W3Se4Te2 [P3m1, no. 156] by optB88-vdW -> unit cell volume (Z = 1) 209.5 Å³
BaLaSi2Ge2 [P-3m1, no. 164] by DFT (PBEsol) -> unit cell volume (Z = 1) 143.0 Å³
TaWSe2Te2 [P-6m2] by rev-vdW-DF2 -> conventional cell volume (Z = 1) 141.9 Å³
ErAG (Er3Al5O12) by AM05 -> volume of the conventional unit cell 1702 Å³, number of formula units Z 8
intermetallic BaMgPd2Cd2 [P-3m1, no. 164] by AM05 -> cell volume V (Z = 1) 141.7 Å³
intermetallic Ti2MoAl2 [C2/m, no. 12] by HSEsol -> unit cell volume (10 atoms) 155.0 Å³
niobium nickel silicide (NbNiSi3) [Cmmm, no. 65] by r2SCAN+rVV10 -> unit-cell volume 283.0 Å³, number of atoms in the cell 20, volume per atom 14.15 Å³
barium lanthanum copper antimonide (BaLaCu2Sb2) [P-3m1, no. 164] by r2SCAN+rVV10 -> volume of the conventional unit cell (Z = 1) 159.2 Å³, volume per atom 26.54 Å³
HgP2 [Pna21] by HISS -> unit cell volume 271.1 Å³, number of formula units Z 4
lead rhenium oxide (PbReO3) [P6_3mc, no. 186] by DFT (PBEsol) -> unit cell volume 157.9 Å³, number of formula units Z 2, volume per atom 15.79 Å³
Ba4HfSnNb2O12 [P4/mmm, no. 123] by MACE-MPA-0 (machine-learned potential) -> unit-cell volume (Z = 1) 293.0 Å³, volume per atom 14.65 Å³
rubidium thallium ruthenium fluoride (RbTlRuF6) [F-43m, no. 216] by SevenNet-l3i5 (machine-learned potential) -> unit cell volume 679.0 Å³, number of formula units Z 4, volume per atom 18.86 Å³